DFT results

[r²SCAN] AlAg3Y4 [Pmm2, orthorhombic]: plasma energy = 2.69 eV, root mean square (RMS) electron velocity on the Fermi surface = 2.84 ×10⁵ m/s, ρ_0 × λ = 21.4 ×10⁻¹⁶ Ω m², smallest principal plasma frequency = 2.08 eV, maximum plasma frequency = 3.36 eV, electrical resistivity times electron mean free path (ρ·λ) for transport along the best axis = 14.1 ×10⁻¹⁶ Ω m²
[r²SCAN] KCd2InSe4 [I-42m]: mean atomic volume = 30.8 A^3/atom
[GGA-PBEsol] ScRbSSe [R3m, rhombohedral]: electron effective mass m* = 0.61 m_e
[HSEsol] Ag16InGa8Al7Se32 [I-4]: computed bandgap energy = 1.69 eV
[r²SCAN+rVV10] C13H15NO4 [P-1]: single-crystal elastic constant C44 = 1.6 GPa, single-crystal elastic constant C55 = 6.5 GPa, single-crystal elastic constant C66 = 4.8 GPa, single-crystal elastic constant C14 = 0.1 GPa, single-crystal elastic constant C15 = -0.3 GPa, single-crystal elastic constant C16 = -2.1 GPa
[r²SCAN+rVV10] Ge3Sb2O9 [P6_3/m, hexagonal]: modulus of rigidity (G) = 30.2 GPa, modulus of elasticity = 73.8 GPa, lateral contraction ratio ν = 0.22, ρ_calc = 4.88 g/cc, bulk modulus −V(∂P/∂V) = 43.6 GPa, universal elastic anisotropy index = 0.71
[r²SCAN with HSE06 band edges] BaSi2O5 [C2/c, monoclinic], Cr-on-Si substitution, 8f site at (0.07, 0.11, 0.77): number of unpaired electrons per defect of charge +2 = 0.00, number of unpaired electrons per defect of charge +1 = 1, number of unpaired electrons per defect of charge 0 = 2, number of unpaired electrons per defect of charge -1 = 3, number of unpaired electrons per defect of charge -2 = 4
[r²SCAN+rVV10] NaNH3I [P2_1/m, monoclinic]: energy above hull (E_hull) = 7 meV/atom, cohesive energy E_c = 3.13 eV per atom, ρ_calc = 2.74 g/cc, heat of formation with spin-orbit effects included = -0.726 eV per atom
[GGA-PBEsol] ScSeO [P-1, triclinic]: polycrystalline Poisson's ratio ν (Hill average) = 0.157, isotropic aggregate V_S = 2.686 km/s, Debye temperature (elastic) = 343.5 K
[r²SCAN+rVV10] C28H24Cd2N6O12 [P-1, triclinic]: carbon 2p occupation number per atom = 2.7, centre of gravity of the occupied C 2p states with respect to the top of the valence band = -4.94 eV, oxygen 2p occupation number per atom = 4.7, centre of gravity of the occupied O 2p states with respect to the top of the valence band = -3.33 eV
[r²SCAN + SOC] AuO [C2/c, monoclinic] (remark: The undoped crystal's own electrons and holes change the coefficient by 10 μV/K or more up to 10²⁰ per cm³ at 300 K, up to 10²¹ at 600 K and up to 10²¹ at 900 K, and the second set's often at heavier doping and lower temperature too. Those values, of which some even have their sign reversed, hang on the overlap, and on giving electrons and holes the same relaxation time. r2SCAN can close a real gap. HSE06 gives these bands a gap of 0.08 eV): intrinsic thermopower along the most conductive direction at room temperature = 3 uV/K, intrinsic thermopower along the most conductive direction at 600 K = 10 uV/K, intrinsic thermopower along the most conductive direction at 900 K = 16 uV/K, Seebeck coefficient S of the undoped material at room temperature along the axis of second-highest conductivity = -19 uV/K, Seebeck coefficient S of the undoped material at 600 K along the axis of second-highest conductivity = -42 uV/K, Seebeck coefficient S of the undoped material at 900 K along the axis of second-highest conductivity = -67 uV/K
[r²SCAN+U] CoMgGe2O6 [P-1, triclinic]: single-crystal elastic constant C11 = 253 GPa, single-crystal elastic constant C12 = 84.3 GPa, single-crystal elastic constant C13 = 87.3 GPa, single-crystal elastic constant C22 = 230 GPa, single-crystal elastic constant C23 = 92.9 GPa, single-crystal elastic constant C33 = 223 GPa
[r²SCAN] Ga2Pd2LaCa [P-3m1, trigonal]: mean atomic volume = 22.0 A^3/atom
[RPBE] beta-WB [Cmcm, orthorhombic], (010)-oriented surface, slab: large: E_ads(C) from RPBE = 1.31 eV, E_ads(O) from RPBE = -0.29 eV, carbon adsorption energy minus oxygen adsorption energy calculated with the RPBE functional = 1.59 eV
[r²SCAN+rVV10] VMnTe4 [P2/m, monoclinic] (remark: metallic, and in good metals electrons carry most of the heat): Pugh's ratio B/G = 2.12, compressional wave velocity = 3.01 km/s, shear-wave speed c_s = 1.62 km/s, mean sound speed = 1.81 km/s, Θ_D = 181 K, lower limit of lattice thermal conductivity = 0.39 W m-1 K-1
[r²SCAN] CdZn3O4 [P3m1]: mean on-site force constant Φ_ii of Cd = 181 N/m, mean on-site force constant Φ_ii of Zn = 162 N/m, mean on-site force constant Φ_ii of O = 185 N/m